Simulation summary

r2SCAN+U run on TlYPuCl6 (P-31c, no. 163) finished: magnetisation = 0.23 T
r2SCAN+U run on Li4CuP6O18 (P1, no. 1) finished: mean Bader basin volume (Li) = 3.4 Å³, mean Bader basin volume (Cu) = 12.1 Å³, mean Bader basin volume (P) = 2.9 Å³, mean Bader basin volume (O) = 17.6 Å³
r2SCAN+SOC run on La2Cr2C3 (C2/m, no. 12) finished: orbital moments (spins along [0.58 0 1], Cr) = -0.010 μB, orbital moments (spins along b, Cr) = -0.013 μB
r2SCAN+rVV10 with HSE06 band edges run on V(110) on AlF3(01−12) (rhombohedral trifluoride structure) finished: electron barrier = 3.22 eV
r2SCAN run on Dy3NiGaS7 (P63, no. 173) finished: energy of formation = -1.77 eV/atom
r2SCAN run on Sr2Ag4Zn3Al (P-4m2) finished: volume = 21.8 Å³/atom
r2SCAN run on Y3Pt12Ga (P4/mmm, no. 123) finished: colour CIELAB (L*) = 80, colour CIELAB (a*) = -2, colour CIELAB (b*) = -7, colour CIELAB (C*) = 8
r2SCAN+rVV10 run on amorphous As22Se78 (remark: a learned potential made the glass; this method failed its lab check; its conductivities tend to be low) finished: Allen-Feldman thermal conductivity at 300 K = 0.136 W/(m K), thermal diffusivity at 300 K = 0.104 mm²/s